Calculated properties

crystal	space group	system	observed	theory	remark	result
Mn₂Hf₃S₈	C2/m, No. 12	-	-	r²SCAN	-	calculated band gap E_g 0.87 eV
Tl₂Pb₂S₃	C2/m, No. 12	-2% (001) biaxial strain	-	r2SCAN+rVV10	without LO-TO splitting	highest optical phonon frequency at Γ 256 1/cm
La2GaGe	Amm2	-	-	r²SCAN	-	compression modulus 59 GPa
Co₂NiIr	P2/m, No. 10	-	-	r2SCAN+SOC	-	net spin magnetization 1.24 T
TbHoO2(CN2)	P3m1	-	-	r²SCAN	-	V/N 13.9 Å3/atom
MgVO3	Cmcm	(010) surface, ending in O over MgV, from the bulk band edges	-	r2SCAN+U	-	conduction band minimum below the vacuum level 3.71 eV
Fe₃PtPd₂Ni₂	Amm2, No. 38	(010) biaxial strain, ε_∥ = +1%, ε_⊥ = 0	-	GGA-PBEsol	-	DOS within ~0.2 eV of E_F 0.833 states/eV per atom; spin polarisation in the vicinity of the Fermi level -62.17 %; max. atomic spin moment m_s 3.003 μ_B
V₂Ru₃Ge	Cmmm, No. 65	-	-	r2SCAN+SOC	-	net spin magnetization 0.10 T
La₂AuSb	Cmcm, No. 63	-	-	r2SCAN+rVV10	-	intraband plasma frequency 2.65 eV; rms band velocity at the Fermi level 3.73 ×10⁵ m/s; product of electrical resistivity ρ and carrier mean free path λ 28.7 ×10⁻¹⁶ Ω m²; lowest plasma frequency ω_p 1.16 eV; maximum Drude plasma frequency 3.18 eV; ρλ product along the best axis 20.4 ×10⁻¹⁶ Ω m²
SnHfO₃	R3m, No. 160	-	-	LDA	-	lowest zone-centre optic mode frequency (negative when imaginary) 122.2 1/cm
TiH₂/4H-SiC(0001) interface	-	-	-	r2SCAN with HSE06 band edges	this method failed its lab check	Schottky barrier height for electrons 0.60 eV; Schottky barrier height for holes 2.53 eV
In₅P₃S₃	Pmm2, No. 25	-	-	r2SCAN and r2SCAN+rVV10	signs depend on the cell's orientation	51 component of the linear electro-optic tensor r -4.80 pm/V; 13 component of the linear electro-optic tensor r -2.66 pm/V; 23 component of the linear electro-optic tensor r 2.24 pm/V; 42 component of the linear electro-optic tensor r 2.20 pm/V; 33 component of the linear electro-optic tensor r -0.39 pm/V
YMgPd₅As₂	P4/mmm, No. 123	-	-	r²SCAN	-	real part ε_1 of the complex permittivity for 633 nm light -8.3; absorptive part ε_2 of the complex permittivity for 633 nm light 18
AgAuC₄S₄O₁₂F₁₂	C2/c, No. 15	-	-	r2SCAN+rVV10	-	calculated direct gap E_g,dir with spin-orbit coupling included 0.76 eV
Ca₆Sn₂O	P3̄m1, No. 164	-	-	r²SCAN	-	E_hull 62 meV atom⁻¹; cohesive energy 3.63 eV atom⁻¹; crystal density 3.46 g/cm3; ΔE_f with SOC -1.198 eV atom⁻¹
CaZn₄Ga₃	P4/mmm, No. 123	-	-	r²SCAN	-	product of resistivity and electron mean free path along the least favourable axis 17.9 ×10⁻¹⁶ Ω m²
NbOCl₃	P4₂/mnm, No. 136	-	-	r2SCAN+rVV10	-	band gap pressure coefficient -50.8 meV/GPa; calculated derivative of the band gap with respect to ln V 0.81 eV; calculated dE_g^dir/d ln V 0.44 eV; incompressibility K 15.9 GPa
Cd₄CrPaO₈	R3m, No. 160	-	-	HSE	-	calculated lowest direct bandgap 2.29 eV; calculated E_g^SOC 2.27 eV
Cu2SiSe3	Cmc21	-	-	WC	-	hole effective mass m_h* harmonically averaged over directions 0.632 m0
VRuRhAl	F4̄3m, No. 216	-	-	r²SCAN	-	L* 80; CIELAB a* (+ red, − green) 1; b* 1; CIE 1976 a,b chroma 2
ScNbRu2	P4/mmm	-	-	r²SCAN	-	mean Bader atomic volume of scandium 9.4 Å³; mean Bader atomic volume of niobium 13.8 Å³; mean Bader atomic volume of ruthenium 20.2 Å³
Cr₃Mn	P4/mmm, No. 123	-	-	r²SCAN	-	L* 71; CIELAB a* (+ red, − green) 2; b* -3; CIE 1976 a,b chroma 4
fluorite CdF2	Fm-3m	-	shear modulus 33 GPa, Poisson's ratio 0.358 (fluorite, 295 K, Hill average of single-crystal constants, ultrasonic pulse), C11 182.7 GPa (fluorite, single crystal, 300 K, ultrasonic), C12 66.2 GPa (fluorite, single crystal, 295 K)	GGA-PBEsol	-	orientation-averaged shear modulus G 30.9 GPa; aggregate Young's modulus 84.7 GPa; ν_iso 0.370; elastic tensor component C11 183 GPa; elastic tensor component C12 71.5 GPa; elastic tensor component C13 71.5 GPa
CuSc₅Se₈	F4̄3m, No. 216	Se 3d photoelectron line, reference: 2H-NbSe2, in space group 194	-	r²SCAN	-	binding energy E_B (E_VBM = 0) 53.27 eV; chemical shift of the core level 0.17 eV; core-level shift in the initial-state approximation -0.54 eV; final-state contribution to the CLS 0.71 eV
monoclinic CeTaO4	P21/c	-	-	r2SCAN+U	-	second-order elastic constant C44 105 GPa; second-order elastic constant C55 56.5 GPa; second-order elastic constant C66 28.4 GPa; second-order elastic constant C15 5.2 GPa; second-order elastic constant C25 15.3 GPa; second-order elastic constant C35 -10.3 GPa
melt-quenched amorphous Hf₀.₃₃₃₃O₀.₆₆₆₇	-	Ruᵢ	-	HSE	this method missed its lab check; a learned potential made the glass	σ of the vertical level E − E_V over sites, q = +1 → 0 0.12 eV; σ of the vertical level E − E_V over sites, q = 0 → +1 0.26 eV
Rb₃FeO₃	C2/m, No. 12	-	-	HSE	-	calculated lowest direct bandgap 3.51 eV
CsPbInCl₆	P312, No. 149	uniaxially strained by -1.6% along [112̄0]	-	r²SCAN	-	strain energy per atom 0.209 meV atom⁻¹; uniaxial tensile stress (negative in compression) -0.108 GPa
MnPtCuZn	F-43m	-	-	r²SCAN	-	N(E_F) including spin-orbit coupling 0.33 per eV per atom; cohesive energy per atom with spin-orbit coupling (SOC) 3.82 eV atom⁻¹
Sc₃Ni₂	P3̄m1, No. 164	-	-	r²SCAN	-	unscreened Drude plasma frequency ħω_p 3.71 eV; minimum Drude plasma frequency over polarization directions 3.56 eV; ħω of the lowest plasmon 12.61 eV; solar-weighted absorptance of an optically thick sample 47 %; visible light transmittance of a 10 nm film 36 %; spectral extent of optical hyperbolicity 0.00 eV
Ca₄PrTb₃Al₄Te₁₆	P1, No. 1	-	-	r2SCAN+rVV10	4f moments left out	net spin moment 0.00 μ_B/atom
CsMgRuCl₆	P312, No. 149	-	-	r2SCAN+rVV10	-	ΔE to next VB (same spin) 0.00 eV